Calculated properties

Within DFT (PBEsol), Pd4Ag2P in P4/mmm is found to have a 300 K nanowire resistivity for a square cross section 8 nm on a side of 23.6 μΩ·cm.